Computed values

Within r²SCAN+rVV10, harmonic, Sc5GeTe5 in C2/m is found to have a top of the phonon spectrum by r2SCAN of 257 cm⁻¹, a vibrational entropy at 298 K by r2SCAN of 404 J/(mol K), a most imaginary phonon (negative, or 0 if there is none) by r2SCAN of 0 cm⁻¹, a root-mean-square displacement of Te along one axis at 0 K by r2SCAN of 0.0384 Å, a mean frequency of Te's vibrations by r2SCAN of 108 cm⁻¹ and a mean force constant of Te by r2SCAN of 104 N/m.